Calculated properties

CsFe2PdCl8 (cesium iron palladium chloride) (C2/m)
functional: HSE06 hybrid DFT
magnitude of the largest Fe magnetic moment within atomic spheres: 3.89 μ_B
magnitude of the largest Pd magnetic moment within atomic spheres: 0.58 μ_B
magnitude of the largest Cl magnetic moment within atomic spheres: 0.14 μ_B

Ta2O5 (tantala) (Pmmn), positive charge carriers (holes)
functional: r²SCAN+SOC
maximum S²σ/τ at 300 K: 12 ×10¹⁰ W/(m K² s)
maximum S²σ/τ at 600 K: 31 ×10¹⁰ W/(m K² s)
maximum S²σ/τ at 900 K: 46 ×10¹⁰ W/(m K² s)

Ba-Sr-Mg compound BaSr4Mg (P4/mmm)
functional: r2SCAN meta-GGA
unscreened Drude plasma frequency ħω_p: 2.70 eV
unscreened plasma energy (minimum over polarisation directions): 1.67 eV
energy of the lowest-lying plasmon: 5.53 eV
−ε1/ε2 at 633 nm: 0.97
absorptance averaged over the solar spectrum in the opaque limit: 40 %
daylight transmittance of a 10 nm film: 56 %

perovskite H3LiNi, spin-orbit: if heavy
functional: isotropic Eliashberg theory in r²SCAN
r2SCAN superconducting transition temperature from isotropic Eliashberg theory including any spin-orbit correction: 0.0 K